First-principles data

Pb3HgS4 in P4/mmm; vdW-DF; compression modulus: 47 GPa
La3Y2Ir2 in C2/m; r2SCAN meta-GGA; hyperbolic spectral bandwidth Δ(ħω): 0.00 eV; interband ε_2 averaged over 800–2500 nm: 42
Mn3Ni in I4/mmm; PET-OMat-S (machine-learned potential); shear modulus (VRH average): 85.72 GPa; E_VRH: 210.6 GPa; c11: 189.8 GPa; c12: 96.96 GPa; c13: 101.5 GPa; c33: 182.2 GPa
Ag2PbCuBr6 in P1; r2SCAN+rVV10; theoretical band gap E_g: 0.00 eV
BiCuMo2O8 in P1; HSE06 + SOC; thermopower S (undoped, best-conducting direction, 900 K): -476 μV K⁻¹; Seebeck coefficient S of the undoped material at 900 K along the axis of second-highest conductivity: -823 μV K⁻¹; Seebeck coefficient S of the undoped material at 900 K along the principal axis of lowest conductivity: -87 μV K⁻¹
SrWF6 in Fm-3m, started as Fm-3m; DFT-LDA; formation enthalpy: -3.05 eV per atom
WPt2 in Cmcm; r2SCAN meta-GGA; dip position in the reflection spectrum: 670 nm; R at the reflectance dip: 54 %
La4GaTe3 in Cmmm, (010) surface; RPBE (remark: on the La2GaTe side of (010), next to Ga and La); DFT-RPBE energy of side-by-side N2 dissociation products: -2.68 eV